Computed values

Crystal & Space group & Case & Functional & Remark & Result & experiment \\
\hline
KPaN2 & R-3m & - & DFT (r2SCAN) & - & number of electrons in occupied 2p states per N atom 3.9; VBM-referenced center of mass of the occupied N 2p partial DOS -1.51 eV & - \\
Sr2Sn3Ge & Imm2 & - & DFT (r2SCAN) & - & imaginary part of the interband dielectric function at 3 eV 9.8; imaginary part of the interband dielectric function at 5 eV 5.8 & - \\
Sr4Sb3AsH4 & Cm & - & DFT (r2SCAN) & - & avg. NN distance (As) 1.546 Å; avg. NN distance (Sb) 1.750 Å & - \\
C12H14N10O & P-1 & - & r²SCAN+rVV10 & - & electron effective mass for density of states calculations 5.5 m0; effective density of states at the conduction band edge at 300 K 3.2e+20 cm^-3; energy separation to the next conduction band 0.02 eV; mh 20 m0; valence-band density-of-states effective mass 12 m0; effective density of states in the valence band at 300 K 1e+21 cm^-3 & - \\
pyrite-type GeN2 & Pa-3 & - & DFT (r2SCAN) & - & ΔEf 0.2 eV/atom & - \\
tantalum phosphide & P-6m2 & - & DFT (r2SCAN) & - & imaginary part of the interband dielectric function at 3 eV 15; imaginary part of the interband dielectric function at 5 eV 13 & - \\
LaLuO3/BaZr0.75Sn0.25O3, pseudomorphic on LaLuO3(001) & - & - & a dielectric-dependent hybrid with spin–orbit coupling & - & valence band offset (LaLuO3 relative to BaZr0.75Sn0.25O3) 0.734 eV; computed band gap Eg of LaLuO3 6.562 eV; computed band gap Eg of BaZr0.75Sn0.25O3 5.441 eV & - \\
FeB4 on AlGaN2(0001) & - & - & r²SCAN with HSE06 band edges & this method failed its lab check & φBn 1.54 eV; φBp 2.64 eV & - \\
Li5Mg7 & C2/m & - & DFT (r2SCAN) & - & reflectance at 450 nm 82 %; reflectance at 550 nm 80 %; reflectance at 633 nm 77 %; reflectance at 650 nm 76 % & - \\
C8H7N3O4 & P-1 & - & hybrid DFT (HSE06) & - & computed E_gap 3.4 eV & - \\
Ti5V7Ge8C8 & P-3m1 & - & DFT (r2SCAN) & - & maximum local magnetic moment 0.34 μ_B; magnetization 0.00 T; abs((N_↑ − N_↓)/(N_↑ + N_↓)) at EF 0.00 %; energy change from FM to the most stable non-FM ordering -7 meV per magnetic atom & - \\
K2Hf2O5 & C2/m & - & DFT (r2SCAN) & - & ΔEf -3.0 eV/atom & - \\
film of Al(111) on corundum-structured Al2O3(01−12) & - & - & r²SCAN+rVV10 with HSE06 band edges & - & φBn 3.14 eV & Al on Al2O3: Schottky barrier for electrons = 1.92 eV (film, 298 K, evaporated oxide, counterelectrode interface, photoemission) \\
SnZn3Se2STe & Cm & - & DFT (PBEsol) & - & lowest zone-centre optic mode frequency (negative when imaginary) 58.45 cm⁻¹; orientationally averaged electronic relative permittivity εr,∞ 10.11; orientationally averaged refractive index in the long-wavelength limit 3.180 & - \\
Na2Mn(SeO4)2·2H2O & P2_1/c & - & r²SCAN+U & - & ΔE_hull 1 meV/atom; D_calc 3.29 g cm⁻³ & density = 3.255 g/cm³ (X-ray density) \\
YIrSi3 & I4mm & (101) surface, ending in Y over Si and, on the other side, ending in Si over Si and Ir & DFT (r2SCAN) & - & mean specific surface energy 1.37 J/m2; average tensile surface stress (τ11 + τ22)/2 1.5 N/m & - \\